tetragonal NbIr4Al5 [P4/mmm]
functional: DFT-r2SCAN
real dielectric function ε1(633 nm): -0.13
imaginary part of the dielectric constant at a wavelength of 633 nm: 18

tetragonal PaCu4Al2 [I4/mmm]
functional: DFT-r2SCAN
real dielectric function ε1(633 nm): 0.55
imaginary part of the dielectric constant at a wavelength of 633 nm: 29

trigonal CmCu2P2 [P-3m1]
functional: DFT-r2SCAN
real dielectric function ε1(633 nm): 6.5
imaginary part of the dielectric constant at a wavelength of 633 nm: 11

Lu2Rh2O7 pyrochlore
functional: DFT-r2SCAN
real dielectric function ε1(633 nm): 5.9
imaginary part of the dielectric constant at a wavelength of 633 nm: 0.67

tetragonal Ba2Sc2Ge2O [I4/mmm]
functional: r2SCAN+rVV10
real dielectric function ε1(633 nm): 4.9
imaginary part of the dielectric constant at a wavelength of 633 nm: 10

GeAs [R-3m]
functional: r2SCAN+rVV10
real dielectric function ε1(633 nm): 18
imaginary part of the dielectric constant at a wavelength of 633 nm: 5.3

hexagonal CeNiAl [P-62m]
functional: DFT-r2SCAN
real dielectric function ε1(633 nm): 1.7
imaginary part of the dielectric constant at a wavelength of 633 nm: 21

monoclinic La3Rh2Ge4 [C2/m]
functional: DFT-r2SCAN
real dielectric function ε1(633 nm): 3.0
imaginary part of the dielectric constant at a wavelength of 633 nm: 13

monoclinic Zr2Au [C2/m]
functional: DFT-r2SCAN
real dielectric function ε1(633 nm): 1.3
imaginary part of the dielectric constant at a wavelength of 633 nm: 25

Au4GaSnSb2 [I4/mmm]
functional: DFT-r2SCAN
real dielectric function ε1(633 nm): -23
imaginary part of the dielectric constant at a wavelength of 633 nm: 25

tetragonal CoRh4Pt [P4/mmm]
functional: DFT-r2SCAN
real dielectric function ε1(633 nm): -27
imaginary part of the dielectric constant at a wavelength of 633 nm: 31

trigonal ordered Hf0.5Zr1.5CS [P3m1]
functional: DFT-r2SCAN
real dielectric function ε1(633 nm): -0.52
imaginary part of the dielectric constant at a wavelength of 633 nm: 11